Computed values

tetragonal K$_{2}$Na$_{2}$PoTe (space group P4mm, tetragonal), superlattice with a 1 + 1 repeat by DFT (r2SCAN) (remark: doubtful) => directional harmonic mean hole mass ⟨1/m$_{h}$*⟩⁻¹ 0.706 m_0